formula & space group & functional & result \\
\hline
SrBa3C8 & C2 & r²SCAN & cell volume 537.2 Å³; number of formula units Z 2 \\
NiPt2W & I4/mmm & EAM (force field) & cell volume 116.0 Å³; number of formula units Z 2; volume per atom 14.50 Å³ \\